First-principles data

Crystal; Space group; Functional; Remark; Result
germanium dioxide (GeO₂); I4/m, No. 87; HSE06 hybrid DFT; -; "volume of the unit cell 271.4 Å³; number of atoms in the cell 24"
Sn₄S₃Se₄Te; P3m1, No. 156; r²SCAN+D3(BJ); -; "cell volume V 308.7 Å³; number of formula units Z 1; volume per atom 25.72 Å³"
K2SiH6; Fm-3m; DFT (PBEsol); -; unit cell volume (36 atoms) 443.9 Å³
HfLi; P4/nmm, No. 129; DFT (PBEsol); -; "volume of the conventional unit cell 82.38 Å³; number of formula units Z 2; volume per atom 20.59 Å³"
ZnBe3Se4; P-43m; HSE06 hybrid DFT; -; "cell volume 148.2 Å³; number of formula units Z 1"
TaIrNi2; P4/mmm; AM05; -; "unit cell volume 51.47 Å³; number of atoms in the cell 4"
Be₂Pb₅S₄Se₃; R3m, No. 160; PET-OMat-S (machine-learned potential); doubtful: it relaxed to a cell whose proportions differ from the given one's by over 8%; "volume of the conventional unit cell (hexagonal axes) 1126 Å³; number of formula units Z 3"
Te5Se; C2/c; r2SCAN meta-GGA; -; "volume of the conventional unit cell 911.3 Å³; number of formula units Z 4"
AgNi₂IO₆; R3, No. 146; r2SCAN meta-GGA; not the ground state; cell volume (hexagonal axes, Z = 3) 345.5 Å³
PtRhB₂; I4̄m2, No. 119; DFT (PBEsol); -; unit cell volume (Z = 2) 105.7 Å³
Ba₂Ca₇Se₃Te₆; Cm, No. 8; PET-MAD-S 1.6 (machine-learned potential); -; "volume of the unit cell 1177 Å³; number of formula units Z 2"
rock-salt TiC; Fm-3m; DFT (PBE); -; "volume of the unit cell 81.47 Å³; number of atoms in the cell 8"
orthorhombic SiSe2; Ibam; r²SCAN+rVV10; -; cell volume V (12 atoms) 335.1 Å³
Rb₂Cu₂SeTe; P4mm, No. 99; PET-OMAD-S (machine-learned potential); -; "conventional cell volume 156.8 Å³; number of formula units Z 1; volume per atom 26.13 Å³"
Ag₅NiSn₂; Pm, No. 6; DFT (PBE); -; "unit-cell volume 148.0 Å³; number of atoms in the cell 8; volume per atom 18.50 Å³"
CaLa3Pt2; Pmc21; r2SCAN meta-GGA; -; "volume of the unit cell 343.2 Å³; number of formula units Z 2"
MnSi₂Se₄; R3̄m, No. 166; r²SCAN+rVV10; -; volume of the conventional unit cell (hexagonal axes, Z = 3) 426.9 Å³
LuCoGaO4; Cm; HSE06 hybrid DFT; -; unit cell volume (14 atoms) 168.4 Å³
Ba₅Bi₂OSe; P4/mmm, No. 123; SevenNet-0 (machine-learned potential); -; unit cell volume (Z = 1) 355.3 Å³
La₃Ni₄Sn₂; C2/m, No. 12; r2SCAN meta-GGA; -; cell volume (18 atoms) 386.8 Å³
MgZnO₂; P3m1, No. 156; rigid-ion Morse (force field); -; "volume of the unit cell 47.37 Å³; number of formula units Z 1"
BaAu6Al; R-3m; r2SCAN meta-GGA; -; "conventional cell volume (hexagonal axes) 540.5 Å³; number of atoms in the cell 24"
Mg2SeTe; R3m; r2SCAN meta-GGA; -; "cell volume V (hexagonal axes) 358.6 Å³; number of atoms in the cell 12"
BaNi2P4; I4/mmm; r2SCAN meta-GGA; -; volume of the unit cell (Z = 2) 244.9 Å³